DFT results

[DFT (r2SCAN)] PtIn4 [I4/mmm]: unit cell volume = 246.5 Å³, number of formula units Z = 2
[DFT-LDA] LaAlNb2O8 [C2]: conventional cell volume = 297.0 Å³, number of formula units Z = 2, volume per atom = 12.38 Å³
[DFT (r2SCAN)] Cu3VSe3S [R3m]: conventional cell volume (hexagonal axes, Z = 3) = 507.1 Å³
[r2SCAN+rVV10] WMo2Sb4AsTe2 [I4/mmm]: cell volume V = 858.8 Å³, number of formula units Z = 4
[DFT (r2SCAN)] La3Zn2Al7 [R-3m]: conventional cell volume (hexagonal axes, 36 atoms) = 743.0 Å³
[DFT (PBEsol)] NbCo4Mo5 [P4/mmm] (remark: doubtful: the cells may be in different spin or electronic states, so their differences needn't come from the stated change): cell volume V (Z = 1) = 134.9 Å³, volume per atom = 13.49 Å³
[MACE-MPA-0 (machine-learned potential)] K2Mg2SbBi [P21/m]: cell volume (Z = 2) = 404.0 Å³
[MACE-MPA-0 (machine-learned potential)] Pd6Cu2B [Fm-3m]: unit-cell volume (36 atoms) = 508.1 Å³, volume per atom = 14.11 Å³
[DFT (PBE)] In4AlAs5 [R3m]: cell volume V (hexagonal axes) = 850.5 Å³, number of formula units Z = 3
[DFT (r2SCAN)] RhAsSe [P213]: cell volume (12 atoms) = 212.7 Å³
[hybrid DFT (HSE06)] TaNb3Au2 [Amm2]: volume of the unit cell (12 atoms) = 209.9 Å³
[RPBE] Au4Cu [R-3m]: unit cell volume (hexagonal axes, Z = 3) = 265.2 Å³
[DFT (r2SCAN)] Y2Rh4SnGe3 [P-4m2]: cell volume V = 182.4 Å³, number of atoms in the cell = 10
[PET-OMAD-S (machine-learned potential)] MgScPt4Ge2 [Amm2]: volume of the conventional unit cell = 258.7 Å³, number of atoms in the cell = 16
[DFT (r2SCAN)] SnSi2Ge3 [P3m1]: cell volume V = 141.9 Å³, number of atoms in the cell = 6
[DFT (r2SCAN)] Nb2Pd [I4/mcm]: unit-cell volume = 209.2 Å³, number of formula units Z = 4
[DFT (r2SCAN)] PtSn7W8O32 [C2]: cell volume = 1314 Å³, number of atoms in the cell = 96
[DFT (r2SCAN)] Zn5Tl2S8 [I-4m2]: volume of the conventional unit cell = 662.0 Å³, number of atoms in the cell = 30
[hybrid DFT (HSE06)] Na2CdSnS4 [C2]: volume of the unit cell = 433.0 Å³, number of formula units Z = 2
[DFT (r2SCAN)] CaLi [Pm-3m]: unit cell volume (Z = 1) = 64.30 Å³
[r2SCAN+rVV10] PaI2Br2 [Cmmm]: volume of the conventional unit cell (10 atoms) = 398.3 Å³
[DFT (r2SCAN)] Lu4CSe3 [Cmmm]: volume of the conventional unit cell = 329.3 Å³, number of atoms in the cell = 16
[r2SCAN+U] GaNbI8 [C2/m]: unit cell volume (40 atoms) = 1746 Å³
[DFT (PBE)] Ta [Im-3m]: unit cell volume (2 atoms) = 36.57 Å³
[hybrid DFT (HSE06)] GaTaSe4 [P2/c]: unit cell volume = 307.0 Å³, number of atoms in the cell = 12, volume per atom = 25.58 Å³
[MACE-MPA-0 (machine-learned potential)] Na3AlP2 [Ibam]: unit cell volume (24 atoms) = 539.8 Å³
[DFT (PBEsol)] Ba2HfOsO6 [Fm-3m]: conventional cell volume = 538.8 Å³, number of formula units Z = 4, volume per atom = 13.47 Å³
[r2SCAN+rVV10] Al2NP [R3m]: conventional cell volume (hexagonal axes, 12 atoms) = 178.9 Å³
[HSE06+D3] Pd3V2S8 [P-3m1]: conventional cell volume = 304.1 Å³, number of atoms in the cell = 13
[r2SCAN+rVV10] Cs3AgAu2As2 [C2/m]: unit cell volume = 515.8 Å³, number of atoms in the cell = 16
[DFT (r2SCAN)] H2SiO2 [R-3m]: cell volume V (hexagonal axes) = 2369 Å³, number of atoms in the cell = 180, volume per atom = 13.16 Å³
[SevenNet-l3i5 (machine-learned potential)] Mg3Ag2P2S [P4/mmm]: cell volume V (Z = 1) = 143.5 Å³